Calculated properties

Within HSE06, La$_2$SnZn in #25 is found to have a transverse acoustic velocity v$_T$ in polycrystalline form of 1.930 km/s and a Debye temperature from elastic constants of 208.7 K.
Within PET-OMAD-S (machine-learned potential), AgCu$_3$Ge$_2$S$_6$ in #1 is found to have a transverse acoustic velocity v$_T$ in polycrystalline form of 2.285 km/s and a Debye temperature from elastic constants of 288.0 K.
Au$_5$Mn in #189 was studied in PBEsol, where its transverse acoustic velocity v$_T$ in polycrystalline form equals 1.418 km/s and its Debye temperature from elastic constants equals 187.3 K.
Cd2MgZn3Te6 in P1 was studied in PET-OMat-S (machine-learned potential), where its transverse acoustic velocity v$_T$ in polycrystalline form equals 1.804 km/s and its Debye temperature from elastic constants equals 188.1 K.